ZnIn2GeN4 (I-42m) by r2SCAN meta-GGA => heat capacity Cv at 50 K 27.2 J/(mol K), heat capacity Cv at 100 K 66.4 J/(mol K), heat capacity Cv at 200 K 117.6 J/(mol K), heat capacity Cv at 298 K 148.8 J/(mol K), heat capacity Cv at 600 K 183.2 J/(mol K), heat capacity Cv at 1000 K 193.6 J/(mol K)
Sc6GeTe2 (Pnma) by r2SCAN meta-GGA => energy above the ground-state hull 0.0 meV atom⁻¹, cohesion energy 4.52 eV atom⁻¹, density of states at the Fermi energy 0.64 per eV per atom, unrenormalized Sommerfeld coefficient γ0 13.50 mJ/(mol K²), density ρ 4.80 g/cm³, ΔHf (incl. SOC) -0.898 eV atom⁻¹
K₂VO₂(PO₄) (P2₁/c, #14) by r2SCAN meta-GGA => vib. entropy (50 K) 29 J/(mol K), vib. entropy (100 K) 79 J/(mol K), vib. entropy (200 K) 164 J/(mol K), vib. entropy (298 K) 229 J/(mol K), vib. entropy (600 K) 371 J/(mol K), vib. entropy (1000 K) 489 J/(mol K)
Dy₂B₄C (Immm, #71) by r2SCAN meta-GGA => energy above the ground-state hull 0.0 meV atom⁻¹, density of states at the Fermi energy 0.22 per eV per atom, unrenormalized Sommerfeld coefficient γ0 3.57 mJ/(mol K²), density ρ 7.79 g/cm³
FeIr7 (Fm-3m) by r2SCAN meta-GGA => energy above the ground-state hull 0.0 meV atom⁻¹, cohesion energy 6.89 eV atom⁻¹, density of states at the Fermi energy 0.73 per eV per atom, unrenormalized Sommerfeld coefficient γ0 13.76 mJ/(mol K²), density ρ 20.73 g/cm³, ΔHf (incl. SOC) -0.077 eV atom⁻¹
RhAl5 (P-62m) by PBEsol+DMFT => Sommerfeld parameter γ 8.238 mJ/(mol K²)
AcAmB₁₂ (P4/mmm, #123) by r2SCAN meta-GGA => energy above the ground-state hull 0.0 meV atom⁻¹, cohesion energy 6.28 eV atom⁻¹, density of states at the Fermi energy 0.09 per eV per atom, unrenormalized Sommerfeld coefficient γ0 2.9 mJ/(mol K²), density ρ 6.85 g/cm³, ΔHf (incl. SOC) -0.551 eV atom⁻¹
ZrAl3-type MgPd₃ by r2SCAN meta-GGA => energy above the ground-state hull 0.0 meV atom⁻¹, cohesion energy 3.97 eV atom⁻¹, density of states at the Fermi energy 0.94 per eV per atom, unrenormalized Sommerfeld coefficient γ0 8.88 mJ/(mol K²), density ρ 9.39 g/cm³
TiSe (P6₃/mmc, #194) by PBEsol+DMFT => Sommerfeld parameter γ 3.744 mJ/(mol K²)
LaCr₂Si₂C (P4/mmm, #123), [001] axis strained uniaxially by +0.5% by PBEsol+DMFT => Sommerfeld parameter γ 19.968 mJ/(mol K²)
antiferrodistortive EuTiO₃ by r2SCAN meta-GGA => energy above the ground-state hull 0.0 meV atom⁻¹, cohesion energy 6.54 eV atom⁻¹, density of states at the Fermi energy 0.26 per eV per atom, unrenormalized Sommerfeld coefficient γ0 3.05 mJ/(mol K²), density ρ 6.98 g/cm³; vs lab value: EuTiO3 (perovskite type, Pm-3m): density 6.952 g/cm³ (X-ray cell volume)
double perovskite Sr₂CaIrO₆ by r2SCAN meta-GGA => heat capacity Cv at 50 K 40 J/(mol K), heat capacity Cv at 100 K 96 J/(mol K), heat capacity Cv at 200 K 166 J/(mol K), heat capacity Cv at 298 K 201 J/(mol K), heat capacity Cv at 600 K 235 J/(mol K), heat capacity Cv at 1000 K 244 J/(mol K)